DFT results

| compound | symmetry | method | result |
|---|---|---|---|
| Mn6GeSi | P4/mmm | r2SCAN meta-GGA | interband contribution to ε_2 at 0.5 eV 33; interband contribution to ε_2 at 0.75 eV 25; interband contribution to ε_2 at 1 eV 23; interband contribution to ε_2 at 1.25 eV 21; interband contribution to ε_2 at 1.5 eV 25; interband contribution to ε_2 at 2 eV 22 |
| Bi1 Ga4 Zn1 | C2/m | r2SCAN meta-GGA | interband contribution to ε_2 at 3 eV 20; interband contribution to ε_2 at 5 eV 4.1 |
| CuAuGa4 | P4/mmm | r2SCAN meta-GGA | interband contribution to ε_2 at 0.5 eV 64; interband contribution to ε_2 at 0.75 eV 62; interband contribution to ε_2 at 1 eV 54; interband contribution to ε_2 at 1.25 eV 28; interband contribution to ε_2 at 1.5 eV 20; interband contribution to ε_2 at 2 eV 25 |
| Ag1 Au3 Ca2 Ge4 | P-4m2 | r2SCAN meta-GGA | interband contribution to ε_2 at 3 eV 11; interband contribution to ε_2 at 5 eV 6.3 |
| Au1 In4 Zr5 | P4/mmm | r2SCAN meta-GGA | interband contribution to ε_2 at 0.5 eV 60; interband contribution to ε_2 at 0.75 eV 43; interband contribution to ε_2 at 1 eV 32; interband contribution to ε_2 at 1.25 eV 21; interband contribution to ε_2 at 1.5 eV 16; interband contribution to ε_2 at 2 eV 16 |
| Ir1 La4 Pt2 | C2/m | r2SCAN meta-GGA | interband contribution to ε_2 at 3 eV 11; interband contribution to ε_2 at 5 eV 8.9 |
| Y3ZnTe2 | Immm | r²SCAN+rVV10 | interband contribution to ε_2 at 3 eV 7.8; interband contribution to ε_2 at 5 eV 6.3 |
| Al8 Hf1 | I4/mmm | r2SCAN meta-GGA | interband contribution to ε_2 at 3 eV 18; interband contribution to ε_2 at 5 eV 4.7 |
| Ga2 Mg1 Y1 Zn2 | P-3m1 | r2SCAN meta-GGA | interband contribution to ε_2 at 0.5 eV 32; interband contribution to ε_2 at 0.75 eV 15; interband contribution to ε_2 at 1 eV 15; interband contribution to ε_2 at 1.25 eV 19; interband contribution to ε_2 at 1.5 eV 26; interband contribution to ε_2 at 2 eV 23 |
| Ca2AgZn3 | Cm | r2SCAN meta-GGA | interband contribution to ε_2 at 3 eV 6.7; interband contribution to ε_2 at 5 eV 3.5 |
| Ca2 Ge3 Pt1 Zn4 | P-4m2 | r2SCAN meta-GGA | interband contribution to ε_2 at 0.5 eV 43; interband contribution to ε_2 at 0.75 eV 31; interband contribution to ε_2 at 1 eV 22; interband contribution to ε_2 at 1.25 eV 13; interband contribution to ε_2 at 1.5 eV 14; interband contribution to ε_2 at 2 eV 20 |
| Ag2 Zn1 | C2/m | r2SCAN meta-GGA | interband contribution to ε_2 at 3 eV 6.7; interband contribution to ε_2 at 5 eV 3.6 |
| As4 P1 Sn5 | I4/mmm | r2SCAN meta-GGA | interband contribution to ε_2 at 3 eV 16; interband contribution to ε_2 at 5 eV 2.3 |
| In1 Sc2 Sn3 | I41/amd | r2SCAN meta-GGA | interband contribution to ε_2 at 0.5 eV 76; interband contribution to ε_2 at 0.75 eV 55; interband contribution to ε_2 at 1 eV 55; interband contribution to ε_2 at 1.25 eV 39; interband contribution to ε_2 at 1.5 eV 28; interband contribution to ε_2 at 2 eV 22 |
| LuTiSi | P4/nmm | r2SCAN meta-GGA | interband contribution to ε_2 at 0.5 eV 27; interband contribution to ε_2 at 0.75 eV 23; interband contribution to ε_2 at 1 eV 21; interband contribution to ε_2 at 1.25 eV 23; interband contribution to ε_2 at 1.5 eV 19; interband contribution to ε_2 at 2 eV 18 |
| As4 Mg1 Pd6 | P-6m2 | r2SCAN meta-GGA | interband contribution to ε_2 at 0.5 eV 77; interband contribution to ε_2 at 0.75 eV 65; interband contribution to ε_2 at 1 eV 47; interband contribution to ε_2 at 1.25 eV 34; interband contribution to ε_2 at 1.5 eV 21; interband contribution to ε_2 at 2 eV 15 |